Simulation summary

Within r²SCAN+rVV10, C6H3ClN2O4 (P21/c) is found to have an energy above hull of 640 meV/atom, a cohesive energy of 4.81 eV/atom and a density of 1.78 g/cm³.
Within r²SCAN+U, CsRb₂CrF₆ (P1̄) is found to have a theoretical band gap of 4.2 eV.
Within a fit to the RPA's screening (on r²SCAN's bands), Al2Sn4O11 (P-1) is found to have an inverse range of the screening of 1.39 Å⁻¹.
Within PET-OMat-S (machine-learned potential), Zr₄TaN₄ (I4/m) (ε_biax = +1% in the (001) plane) is found to have an energy relative to the unstrained cell of 3.741 meV/atom and a mean in-plane stress, positive in tension of 4.459 GPa.
Within Boltzmann equation in PET-MAD, on a structure that the potential relaxed and DFT didn't, AgIn₃Te₅ (R3) (temperature: 300) is found to have a share of the lattice thermal conductivity that is tunnelling between modes at 300 K by the Boltzmann equation in a learned potential of 26.37 %, a share of the heat-carrying phonons' scattering that is by four-phonon collisions at 300 K by the Boltzmann equation in a learned potential of 15.0 %, a free path beyond which half of the heat is carried at 300 K by the Boltzmann equation in a learned potential of 38.7 nm, a lattice thermal conductivity along a at 300 K by the Boltzmann equation in a learned potential of 0.30 W/(m K), a lattice thermal conductivity along b at 300 K by the Boltzmann equation in a learned potential of 0.30 W/(m K) and a lattice thermal conductivity along c at 300 K by the Boltzmann equation in a learned potential of 0.39 W/(m K).
Y₂Co₂Ge₂C (C2/m) was studied in r²SCAN, where its volume equals 16 Å³/atom.
AgInW₂O₈ (C2/c) was studied in r²SCAN, where its field gradient Vzz (W) equals 22.5 ×10²¹ V/m² and its field gradient's asymmetry (W) equals 0.38.
Within r²SCAN, Zr₄Al₂S (C2/m) is found to have a formation energy of -0.8 eV/atom.
Holes in Ba7In2Se6F8 (C2/m) was studied in r²SCAN+SOC, where its Seebeck coefficient at 900 K (doping 1e+18 per cm³) equals 692 μV/K, its Seebeck coefficient at 900 K (doping 1e+19 per cm³) equals 494 μV/K, its Seebeck coefficient at 900 K (doping 1e+20 per cm³) equals 299 μV/K and its Seebeck coefficient at 900 K (doping 1e+21 per cm³) equals 130 μV/K.
K₂LiVBr₆ (C2/m) was studied in r²SCAN+U+rVV10 shifted to the HSE06 gap, where its refractive index at long wavelengths equals 1.84, its electronic permittivity equals 3.40, its refractive index at 589 nm equals 1.91, its birefringence at long wavelengths equals 0.043, its birefringence at 589 nm equals 0.062 and its Abbe number equals 13.
Within HSE06, MnInTaO₆ (P4₂nm) is found to have an electronic permittivity of 5.54, a refractive index of 2.35, a birefringence of 0.107, a reflectance below the gap of 0.163 and an electronic polarisability of 14.5 Å³ per formula unit.
PbNb₅Se₈ (C2/m) was studied in r²SCAN, where its field gradient Vzz (Pb) equals -59.4 ×10²¹ V/m² and its field gradient's asymmetry (Pb) equals 0.20.
Ni₅O₈ (C2/m) (calculated at 600 K) was studied in r²SCAN+U, where its lattice thermal conductivity within one 100 nm grain (a) equals 5.2 W/(m K), its lattice thermal conductivity within one 100 nm grain (b) equals 13 W/(m K) and its lattice thermal conductivity within one 100 nm grain (c) equals 12 W/(m K).
NaBa₂CeSe₄ (P2/m) was studied in r²SCAN+rVV10 shifted to the HSE06 gap, where its theoretical onset above band gap equals 1.60 eV, its onset of direct absorption at 10 per μm equals 4.03 eV, its direct absorption at 589 nm equals 0.013 per μm and its efficiency of an ideal solar cell 0.5 μm thick by direct absorption equals 4.4 %.
ordered Mg₁.₅Zn₀.₅Au (P4/mmm) was studied in AM05, where its density of states within about 0.4 eV of the Fermi level equals 0.288 states/eV per atom.
Within PBEsol, Sr₂Cu₆Sn (C2/m) (remark: without LO-TO splitting) is found to have a highest zone-center phonon frequency of 211 cm-1.